Calculations on ScFe4Ga [F-43m, no. 216] (spins parallel) with PBEsol+SOC yield an average DOS within approximately ±0.2 eV of the Fermi level of 0.694 states/eV per atom, a highest spin magnetic moment among all atomic sites of 1.639 Bohr magnetons and a highest atom-resolved orbital moment m_L in absolute value of 0.043 Bohr magnetons. With DFT-r2SCAN, we obtain for Sr2MgAg3Ga4 [P-4m2, no. 115] an average Sr Bader charge of 1.39 e, an average Mg Bader charge of 1.43 e, an average Ag Bader charge of -0.79 e and an average Ga Bader charge of -0.46 e. With mBEEF, we obtain for a (100)-oriented surface of CuSn2GaO4 [C2/m, no. 12] (11.3 Å film) a surface EA of 3.35 eV. With r2SCAN+rVV10, we obtain for Cm2SeCl4 [C2/c, no. 15] a formation energy relative to the convex hull of 19 meV/atom, an E_coh of 4.80 eV/atom, a density of 6.74 g/cm^3, a total moment μ_tot of 0.00 μB per formula unit and a formation energy per atom including spin-orbit coupling of -2.452 eV/atom. With r2SCAN+rVV10, we obtain for amorphous In0.79Zn0.21O1.395 (remark: a learned potential made the glass) a harmonic specific heat at 100 K of 0.174 J g⁻¹ K⁻¹, a harmonic specific heat at 150 K of 0.251 J g⁻¹ K⁻¹, a harmonic specific heat at 200 K of 0.309 J g⁻¹ K⁻¹, a harmonic specific heat at 250 K of 0.350 J g⁻¹ K⁻¹, a harmonic specific heat at 300 K of 0.378 J g⁻¹ K⁻¹ and a harmonic specific heat at 400 K of 0.413 J g⁻¹ K⁻¹. Calculations on C6H5BKN3 [P-1, no. 2] with r2SCAN+rVV10 yield an elastic stiffness constant C44 of 3.7 GPa, an elastic stiffness constant C55 of 2.1 GPa, an elastic stiffness constant C66 of 4.0 GPa, an elastic stiffness constant C14 of 0.1 GPa, an elastic stiffness constant C15 of -0.8 GPa and an elastic stiffness constant C16 of 0.9 GPa. With r2SCAN+U, we obtain for Y2CrVO8 [F222, no. 22] a Bader volume averaged over Y sites of 12.0 Å^3, a Bader volume averaged over Cr sites of 7.6 Å^3, a Bader volume averaged over V sites of 7.4 Å^3 and a Bader volume averaged over O sites of 15.0 Å^3. With DFT-r2SCAN, we obtain for Ce5AsS4 [I4/mmm, no. 139] a μ_0M_s of 0.17 T and a spin polarization ratio at the Fermi level of 22 %.